{"formula": "B20 iron germanide", "xc": "r2SCAN, with independent particles", "k_film(248 nm)": 2.78, "film RI at 248 nm": 2.65}